DFT results

With r²SCAN+U, we obtain for SrCa$_{7}$Mn$_{7}$TiO$_{22}$ (space group #8) a hull distance of 89 meV atom⁻¹, an electronic density of states at the Fermi level N(E$_{F}$) of 0.05 per eV per atom, a Sommerfeld parameter γ from the bare DOS at E$_{F}$ of 4.9 mJ/(mol K²) and a crystallographic density D$_{x}$ of 4.41 g/cc.
Calculations on RhPt$_{2}$Al$_{3}$ (space group #123) with PBEsol+DMFT yield a Sommerfeld coefficient γ of 5.940 mJ/(mol K²).
Calculations on La$_{4}$SiSeS$_{2}$ (space group #10) with r²SCAN+rVV10 yield a hull distance of 16 meV atom⁻¹, a cohesive energy E$_{c}$ of 5.85 eV atom⁻¹, an electronic density of states at the Fermi level N(E$_{F}$) of 0.38 per eV per atom, a Sommerfeld parameter γ from the bare DOS at E$_{F}$ of 7.12 mJ/(mol K²) and a crystallographic density D$_{x}$ of 5.52 g/cc.
With r²SCAN+rVV10, we obtain for RhS2O6F2 (space group P-1) a vibrational entropy at 50 K of 28 J/(mol K), a vibrational entropy at 100 K of 73 J/(mol K), a vibrational entropy at 200 K of 152 J/(mol K), a vibrational entropy at 298 K of 217 J/(mol K), a vibrational entropy at 600 K of 363 J/(mol K) and a vibrational entropy at 1000 K of 490 J/(mol K).
With DFT (r2SCAN), we obtain for Ti$_{2}$GeN (space group #194) a hull distance of 24 meV atom⁻¹, a cohesive energy E$_{c}$ of 5.81 eV atom⁻¹, an electronic density of states at the Fermi level N(E$_{F}$) of 0.50 per eV per atom, a Sommerfeld parameter γ from the bare DOS at E$_{F}$ of 4.68 mJ/(mol K²) and a crystallographic density D$_{x}$ of 5.94 g/cc.
With PBEsol+DMFT, we obtain for Sn3CuNi2 (space group R-3c) (on the lattice of Sn3CuAg2) a Sommerfeld coefficient γ of 14.214 mJ/(mol K²).
Calculations on the (0 1 0) face of CaTi$_{2}$N$_{3}$ (space group #71) (4.1 Å film) with PBEsol+DMFT yield a Sommerfeld coefficient γ of 10.776 mJ/(mol K²).
Calculations on La$_{7}$NiPt$_{4}$ (space group #8) with DFT (r2SCAN) yield a hull distance of 33 meV atom⁻¹, a cohesive energy E$_{c}$ of 5.47 eV atom⁻¹, an electronic density of states at the Fermi level N(E$_{F}$) of 0.80 per eV per atom, a Sommerfeld parameter γ from the bare DOS at E$_{F}$ of 22.7 mJ/(mol K²), a crystallographic density D$_{x}$ of 8.60 g/cc and a formation enthalpy with spin-orbit coupling of -0.873 eV atom⁻¹.
With r²SCAN+rVV10, we obtain for PdSe$_{2}$Br$_{6}$ (space group #2) a C$_{V}$ at 50 K of 115.2 J/(mol K), a C$_{V}$ at 100 K of 171.0 J/(mol K), a C$_{V}$ at 200 K of 206.1 J/(mol K), a C$_{V}$ at 298 K of 216.0 J/(mol K), a C$_{V}$ at 600 K of 222.3 J/(mol K) and a C$_{V}$ at 1000 K of 224.1 J/(mol K).
Calculations on YNi$_{3}$ZnAl (space group #10) with DFT (r2SCAN) yield a hull distance of 17 meV atom⁻¹, a cohesive energy E$_{c}$ of 4.34 eV atom⁻¹, an electronic density of states at the Fermi level N(E$_{F}$) of 0.58 per eV per atom, a Sommerfeld parameter γ from the bare DOS at E$_{F}$ of 8.16 mJ/(mol K²) and a crystallographic density D$_{x}$ of 6.81 g/cc.
Experiment gives VN (B1, Fm-3m) a Sommerfeld coefficient of 8.6 mJ/(mol K²) (low-temperature specific heat). Experiment gives VN (NaCl type, Fm-3m) a band gap of 0 eV (a metal, no gap). With PBEsol+DMFT at 600 K with a fixed double counting, paramagnetic, we obtain for rock-salt vanadium mononitride (space group #225) (double counting: fixed, bands: pbesol, kelvin: 600) a DMFT gap in the paramagnetic phase of 0.0 eV, a DFT+DMFT mass enhancement factor of 1.58, a γ per formula unit (DMFT) of 6.5 mJ/(mol K²), a max. long-lived local moment m$_{z}$ (DMFT, PM phase) of 0.45 μB and a max. local √⟨m_z²⟩ (DMFT) of 1.81 μB.
Calculations on CaIr$_{4}$P$_{3}$ (space group #123) with DFT (r2SCAN) yield a hull distance of 68 meV atom⁻¹, a cohesive energy E$_{c}$ of 5.84 eV atom⁻¹, an electronic density of states at the Fermi level N(E$_{F}$) of 0.21 per eV per atom, a Sommerfeld parameter γ from the bare DOS at E$_{F}$ of 4.00 mJ/(mol K²), a crystallographic density D$_{x}$ of 12.28 g/cc and a formation enthalpy with spin-orbit coupling of -0.725 eV atom⁻¹.
With DFT (r2SCAN), we obtain for SrZnAs$_{2}$O$_{7}$ (space group #14) a C$_{V}$ at 50 K of 41 J/(mol K), a C$_{V}$ at 100 K of 98 J/(mol K), a C$_{V}$ at 200 K of 166 J/(mol K), a C$_{V}$ at 298 K of 204 J/(mol K), a C$_{V}$ at 600 K of 250 J/(mol K) and a C$_{V}$ at 1000 K of 264 J/(mol K).
With DFT (r2SCAN), we obtain for Tm$_{4}$Ni$_{2}$InGe$_{4}$ (space group #12) a hull distance of 0.0 meV atom⁻¹, an electronic density of states at the Fermi level N(E$_{F}$) of 0.28 per eV per atom, a Sommerfeld parameter γ from the bare DOS at E$_{F}$ of 7.2 mJ/(mol K²) and a crystallographic density D$_{x}$ of 9.54 g/cc.
Calculations on BaMnRuP2 (space group I-4m2) with PBEsol+DMFT yield a Sommerfeld coefficient γ of 24.105 mJ/(mol K²).
Calculations on TiMo$_{7}$ (space group #123) with DFT (r2SCAN) yield a hull distance of 5 meV atom⁻¹, a cohesive energy E$_{c}$ of 5.60 eV atom⁻¹, an electronic density of states at the Fermi level N(E$_{F}$) of 0.49 per eV per atom, a Sommerfeld parameter γ from the bare DOS at E$_{F}$ of 9.28 mJ/(mol K²) and a crystallographic density D$_{x}$ of 9.57 g/cc.
Calculations on CuHPO$_{4}$ (copper(II) hydrogen phosphate) (space group #148) with DFT (r2SCAN) yield a C$_{V}$ at 50 K of 16.1 J/(mol K), a C$_{V}$ at 100 K of 42.7 J/(mol K), a C$_{V}$ at 200 K of 80.5 J/(mol K), a C$_{V}$ at 298 K of 105.0 J/(mol K), a C$_{V}$ at 600 K of 142.1 J/(mol K) and a C$_{V}$ at 1000 K of 157.5 J/(mol K).
Calculations on ScCoGa (space group #194) with DFT (r2SCAN) yield a hull distance of 100 meV atom⁻¹, a cohesive energy E$_{c}$ of 4.28 eV atom⁻¹, an electronic density of states at the Fermi level N(E$_{F}$) of 0.68 per eV per atom, a Sommerfeld parameter γ from the bare DOS at E$_{F}$ of 4.80 mJ/(mol K²) and a crystallographic density D$_{x}$ of 6.11 g/cc.
With PBEsol+DMFT, we obtain for TiVN (space group #65) a Sommerfeld coefficient γ of 7.503 mJ/(mol K²).
Calculations on Zr$_{5}$CBi$_{3}$ (space group #193) with DFT (r2SCAN) yield a hull distance of 28 meV atom⁻¹, a cohesive energy E$_{c}$ of 5.35 eV atom⁻¹, an electronic density of states at the Fermi level N(E$_{F}$) of 0.67 per eV per atom, a Sommerfeld parameter γ from the bare DOS at E$_{F}$ of 14.13 mJ/(mol K²), a crystallographic density D$_{x}$ of 9.53 g/cc and a formation enthalpy with spin-orbit coupling of -0.548 eV atom⁻¹.
With PBEsol+DMFT, we obtain for TiW$_{4}$ (space group #87) a Sommerfeld coefficient γ of 6.945 mJ/(mol K²).
With DFT (r2SCAN), we obtain for VAu4 (space group I4/m) a vibrational entropy at 50 K of 38.0 J/(mol K), a vibrational entropy at 100 K of 96.0 J/(mol K), a vibrational entropy at 200 K of 172.5 J/(mol K), a vibrational entropy at 298 K of 220.5 J/(mol K), a vibrational entropy at 600 K of 306.5 J/(mol K) and a vibrational entropy at 1000 K of 369.5 J/(mol K).
Calculations on SrMg$_{3}$Zn$_{2}$ (space group #191) with DFT (r2SCAN) yield a hull distance of 0.0 meV atom⁻¹, a cohesive energy E$_{c}$ of 1.80 eV atom⁻¹, an electronic density of states at the Fermi level N(E$_{F}$) of 0.44 per eV per atom, a Sommerfeld parameter γ from the bare DOS at E$_{F}$ of 6.24 mJ/(mol K²) and a crystallographic density D$_{x}$ of 3.42 g/cc.
With DFT (r2SCAN), we obtain for VCr$_{2}$Pt$_{8}$ (space group #71) a hull distance of 100 meV atom⁻¹, a cohesive energy E$_{c}$ of 5.53 eV atom⁻¹, an electronic density of states at the Fermi level N(E$_{F}$) of 0.58 per eV per atom, a Sommerfeld parameter γ from the bare DOS at E$_{F}$ of 15.2 mJ/(mol K²), a crystallographic density D$_{x}$ of 16.77 g/cc and a formation enthalpy with spin-orbit coupling of -0.319 eV atom⁻¹.
Calculations on YCo$_{4}$Ga (space group #216) (-3% uniaxial strain along [001], other dimensions held) with PBEsol+DMFT yield a Sommerfeld coefficient γ of 75.66 mJ/(mol K²).
With DFT (r2SCAN), we obtain for MoFe3 (space group P4/mmm) a hull distance of 99 meV atom⁻¹, a cohesive energy E$_{c}$ of 4.81 eV atom⁻¹, an electronic density of states at the Fermi level N(E$_{F}$) of 0.56 per eV per atom, a Sommerfeld parameter γ from the bare DOS at E$_{F}$ of 5.32 mJ/(mol K²) and a crystallographic density D$_{x}$ of 8.68 g/cc.
With DFT (r2SCAN), we obtain for Ba2Ir3O9 (space group I23) a hull distance of 0.0 meV atom⁻¹, a cohesive energy E$_{c}$ of 5.24 eV atom⁻¹, an electronic density of states at the Fermi level N(E$_{F}$) of 0.33 per eV per atom, a Sommerfeld parameter γ from the bare DOS at E$_{F}$ of 10.9 mJ/(mol K²), a crystallographic density D$_{x}$ of 7.82 g/cc and a formation enthalpy with spin-orbit coupling of -1.626 eV atom⁻¹.
With a learned potential, harmonic, at constant volume, without any electrons' part, on a structure that the potential relaxed and DFT didn't, we obtain for full-Heusler MgPd$_{2}$Sb a lattice specific heat C$_{v}$ at 298 K (harmonic phonons, ML potential) of 95.6 J/(mol K).
Calculations on Cr$_{2}$FeAl (space group #47) (+1.2% biaxial strain in the (001) plane) with PBEsol+DMFT yield a Sommerfeld coefficient γ of 18.812 mJ/(mol K²).
With PBEsol+DMFT, we obtain for Ni$_{7}$GaAs$_{2}$ (space group #139) a Sommerfeld coefficient γ of 12.59 mJ/(mol K²).
Calculations on W$_{6}$MoCr (space group #123) with DFT (r2SCAN) yield a hull distance of 73 meV atom⁻¹, a cohesive energy E$_{c}$ of 7.04 eV atom⁻¹, an electronic density of states at the Fermi level N(E$_{F}$) of 0.50 per eV per atom, a Sommerfeld parameter γ from the bare DOS at E$_{F}$ of 9.44 mJ/(mol K²), a crystallographic density D$_{x}$ of 16.88 g/cc and a formation enthalpy with spin-orbit coupling of 0.079 eV atom⁻¹.
Calculations on ZrNiGe (space group Pnma) (+1% uniaxial strain along [100]) with PBEsol+DMFT yield a Sommerfeld coefficient γ of 1.746 mJ/(mol K²).